Rb6HBr3Cl2 (space group C2/m)
functional: r2SCAN
r2SCAN band gap before spin-orbit correction: 4.05 eV

ZnP4 (space group P21/c)
functional: r2SCAN
electron effective mass: 0.43 m₀